Computed values

Crystal	Symmetry	Functional	Remark	Result
lithium metatitanate	C2/c, #15	DFT (PBEsol)	-	cell volume (24 atoms) 204.8 Å³
Li8HfO6	R-3	MACE-MPA-0+D3(BJ) (machine-learned potential)	-	cell volume (hexagonal axes) 392.5 Å³; number of formula units Z 3
Al4Ga3LaO12	Cm, #8	DFT (PBEsol)	-	cell volume (40 atoms) 459.4 Å³
Sc2SeTe	C2/m, #12	HSE12s	-	cell volume 180.2 Å³; number of formula units Z 2
GaBa2O4	I4/mmm, #139	DFT (PBEsol)	-	cell volume (Z = 2) 209.2 Å³
Zn2SiGeSe6	R3, #146	optPBE-vdW	-	cell volume (hexagonal axes, 30 atoms) 705.8 Å³; volume per atom 23.53 Å³
Pu3TlRb3Se8	R-3m, #166	r²SCAN+rVV10	-	cell volume (hexagonal axes) 1471 Å³; number of atoms in the cell 45
Ga3Zr3C	Fd-3m, #227	r2SCAN meta-GGA	-	cell volume (Z = 16) 1874 Å³
NiPtAg3Fe5	Pmm2, #25	PET-OMat-S (machine-learned potential)	-	cell volume 140.5 Å³; number of atoms in the cell 10
ScH2Br3	P6_3/mmc, #194	r²SCAN+rVV10	-	cell volume 314.8 Å³; number of formula units Z 2; volume per atom 26.23 Å³
Mn2CaPAs	P3m1, #156	DFT-LDA	-	cell volume 81.84 Å³; number of atoms in the cell 5
Zr3Te5Se	R3, #146	r²SCAN+D3(BJ)	-	cell volume (hexagonal axes, Z = 3) 812.5 Å³; volume per atom 30.09 Å³
Mn6WMo2Si3	C2/m, #12	r2SCAN meta-GGA	-	cell volume 285.3 Å³; number of atoms in the cell 24
ZrCuLiTe3	Pnma, #62	B3LYP	-	cell volume 706.8 Å³; number of formula units Z 4
Ge7C	P-43m	MACE-MPA-0 (machine-learned potential)	-	cell volume (8 atoms) 159.3 Å³
SnPb2S2I2	C2/m	SCAN+rVV10	-	cell volume 468.4 Å³; number of atoms in the cell 14
CuAu-type copper indium ditelluride	-	HSE06 hybrid DFT	-	cell volume (4 atoms) 122.2 Å³
hexagonal diamond elemental tin	-	DFT (PBEsol)	-	cell volume 138.8 Å³; number of atoms in the cell 4
Al2Zn2Li	P4/nmm, #129	DFT (PBEsol)	-	cell volume (Z = 2) 173.4 Å³
NiGe	P213	r2SCAN meta-GGA	-	cell volume (Z = 4) 102.0 Å³
VTiCN	R3m	HISS	-	cell volume (hexagonal axes, Z = 3) 107.3 Å³
RuMoWV	F-43m, #216	r2SCAN meta-GGA	-	cell volume (Z = 4) 233.9 Å³
Y2Mg4C3Se	P21/c	r²SCAN+rVV10	-	cell volume 1495 Å³; number of atoms in the cell 80; volume per atom 18.69 Å³
In3Au3Pd2	P4/mmm, #123	r²SCAN+rVV10	-	cell volume (Z = 1) 141.7 Å³
Co4RhV	F-43m, #216	r²SCAN+rVV10	doubtful	cell volume 283.8 Å³; number of atoms in the cell 24
defect chalcopyrite ZnGa2Se4	I-4	r²SCAN+D4	-	cell volume 333.1 Å³; number of atoms in the cell 14; volume per atom 23.79 Å³
CdSnGeZnO4	Pm	r2SCAN meta-GGA	-	cell volume 116.2 Å³; number of formula units Z 1
FeGeN2	P6_3/mmc, #194	DFT (PBEsol)	-	cell volume 80.14 Å³; number of formula units Z 2; volume per atom 10.02 Å³
NaCl-type lanthanum monosulphide	-	HSE06+D3	-	cell volume (Z = 4) 192.2 Å³
AlB3Sb3As	Cm, #8	r2SCAN meta-GGA	-	cell volume 311.0 Å³; number of formula units Z 2; volume per atom 19.44 Å³
calcium dichloride	R-3m, #166	vdW-DF-C09	-	cell volume (hexagonal axes, 9 atoms) 235.5 Å³
Ta3RuN4	P-3m1	r²SCAN-L	-	cell volume (Z = 1) 85.59 Å³